DFT results

CsLu3Cu2Te6 (C2/m) by r2SCAN+rVV10 → cell volume V (24 atoms) 745.0 Å³
GaBP2 (P-4m2) by DFT (PBE) → cell volume V (Z = 2) 127.2 Å³, volume per atom 15.90 Å³
Ti4V3Mn5 (Amm2) by DFT (PBE) → cell volume V 322.8 Å³, number of formula units Z 2
Sr3MnO5 (P4/mmm) by r2SCAN+U → cell volume V (9 atoms) 124.7 Å³